the junction between Ba0.5Sr0.5Hf0.5Ti0.5O3 and silver niobate, pseudomorphic on Ba0.5Sr0.5Hf0.5Ti0.5O3(001) was studied in a dielectric-dependent hybrid with spin–orbit coupling (remark: this method failed a lab check: barrier for electrons), where its electron barrier from Ba0.5Sr0.5Hf0.5Ti0.5O3 into AgNbO3 equals -1.239 eV.
Sn6PTe3Se2 (space group C2/m) was studied in r²SCAN+rVV10, where its Sn 5s projected DOS at the Fermi level (states/eV per Sn atom) equals 0.15, its Sn 5p projected DOS at the Fermi level (states/eV per Sn atom) equals 0.14, its P 3p projected DOS at the Fermi level (states/eV per P atom) equals 0.41, its Te 5s projected DOS at the Fermi level (states/eV per Te atom) equals 0.017, its Te 5p projected DOS at the Fermi level (states/eV per Te atom) equals 0.28 and its Se 4p projected DOS at the Fermi level (states/eV per Se atom) equals 0.26.
Within r2SCAN, Zn2Au3Mg (space group No. 123) is found to have a reflection dip wavelength λ_dip of 660 nm and a reflectance at the dip of 71 %.
Within r²SCAN+rVV10, ordered KI0.25Br0.75 (space group No. 65) is found to have a distance between the nearest potassium and bromine atoms of 3.25 Å and a distance between the nearest potassium and iodine atoms of 3.41 Å.
Within r2SCAN, Hf4IrPt3 (space group Pmm2) is found to have a worst-axis ρ0λ of 18.2 ×10⁻¹⁶ Ω m².
In experiments on SrTiO3 (Pm-3m), the refractive index is 2.2907 (at 1400 nm). In experiments on SrTiO3 (phase not stated), the size of the birefringence is 0.0024 (single crystal, fully 18O-substituted, approximate low-temperature maximum, under 1.40 kV/cm along [110], rotating analyzer). Within HSEsol, cubic strontium titanate (space group No. 221) (remark: of the electrons alone, at long wavelengths) is found to have a n of 2.26 and a birefringence magnitude of 0.000.
Ba2TiO4 (space group P21/c) was studied in r2SCAN, where its pressure coefficient of the highest-frequency mode equals 4.6 cm-1/GPa, its mode Grüneisen parameter γ(ω_max) equals 0.41, its minimum of −∂ln ωi/∂ln V over modes with ωi ≥ 50 cm-1 equals 0.13 and its B0 equals 69 GPa.
SnCa5S6 (space group No. 12) (temperature: 300 K) was studied in r2SCAN, where its third-order force as a percentage of the second-order force for classical thermal displacements equals 18 and its four-phonon share of heat-carrying phonon scattering in per cent equals 14.
alpha-zinc metaphosphate was studied in r2SCAN, where its stiffness matrix element C11 equals 143 GPa, its stiffness matrix element C12 equals 49.3 GPa, its stiffness matrix element C13 equals 53.9 GPa, its stiffness matrix element C22 equals 120 GPa, its stiffness matrix element C23 equals 58.6 GPa and its stiffness matrix element C33 equals 214 GPa.
Within r²SCAN+rVV10, hexagonal gallium nitride (10-10) grown on rhombohedral gallium oxide (10-11), lattice match 2 is found to have a W_sep of 2.06 J m-2, a minimum interfacial distance of 1.85 Å and a dipole-induced potential shift at the interface of -0.648 eV.
Within PBEsol, Ni2SnSb (space group P-6m2) (+1.2% biaxial strain in the (0001) plane) is found to have a density of states within about 0.2 eV of the Fermi energy of 0.494 states/eV per atom, a mean magnitude of the group velocity on the Fermi surface of 6.596 10⁵ m/s, an isotropically averaged Drude plasma energy of 6.312 eV, a free-carrier plasma energy in the ab plane of 6.998 eV, a ħω_p,c of 4.645 eV and an orientation-averaged ρλ product of 9.575 10⁻¹⁶ Ω m².
Within r²SCAN+rVV10 with HSE06 band edges, the 2D heterostructure CaFI/phosphorene (remark: this method failed a lab check: barrier for holes) is found to have a hole barrier from phosphorene into CaFI of 1.66 eV.
Within r²SCAN with the coupling to phonons, W7Hf (space group No. 123) is found to have a linear specific heat coefficient at the r2SCAN level of 8.52 mJ/(mol K²).
Sr3AsN (space group No. 11) was studied in r²SCAN+rVV10, where its m*h,b equals 0.53 m0, its m*h (2° off [101]) equals 14 m0 and its m*h (6° off [10−1]) equals 41 m0.
Within r²SCAN+U, Cs2NaPu3O12 (space group R-3m) is found to have a distance between the nearest plutonium and oxygen atoms of 1.80 Å, a distance between the nearest sodium and oxygen atoms of 2.32 Å and a distance between the nearest cesium and oxygen atoms of 3.36 Å.
Diffusion of Ca-site Al via Ca vacancies in fluorite-type calcium fluoride (space group No. 225) (q = -1) was studied in HSE06, where its 3D migration energy barrier Em equals 1.53 eV and its maximum saddle-point energy of jumps in which the solute moves equals 1.21 eV.